Computed values

1. Ag2CeBaBr8 in P-1: r²SCAN+rVV10 shifted to the HSE06 gap calculated offset of the absorption onset above the band gap 0.14 eV, energy at which direct absorption first reaches 10 per micrometre 1.84 eV, linear absorption coefficient (direct transitions, 589 nm) 6.0 per μm, theoretical maximum power conversion efficiency of a 0.5 μm thick solar cell from direct absorption 28.6 %
2. Mg2Co3O8 in P-1: r²SCAN+U shifted to the HSE06 gap calculated offset of the absorption onset above the band gap 0.02 eV, energy at which direct absorption first reaches 10 per micrometre 2.61 eV, linear absorption coefficient (direct transitions, 589 nm) 0.00 per μm, theoretical maximum power conversion efficiency of a 0.5 μm thick solar cell from direct absorption 11.5 %